Calculated properties

antiperovskite OSnYb₃ / r2SCAN / interband ε2 (0.5 eV) 21 / interband ε2 (0.75 eV) 19 / interband ε2 (1 eV) 16 / interband ε2 (1.25 eV) 17 / interband ε2 (1.5 eV) 17 / interband ε2 (2 eV) 11
GeIn₂Se₄Sn (P2/m, No. 10) / HSE06 / theoretical band gap 0.00 eV
C₂PTe₃Y₆ (C2/m, No. 12) / r2SCAN / nearest neighbours (Y–C) 2.59 Å / nearest neighbours (Y–P) 2.79 Å / nearest neighbours (Y–Te) 3.02 Å
melt-quenched amorphous Ta-Si-O (cation ratio Ta:Si = 69:31) / r2SCAN with HSE06's shift (remark: a learned potential made the glass) / theoretical Tauc gap 4.908 eV / refractive index at 633 nm 1.913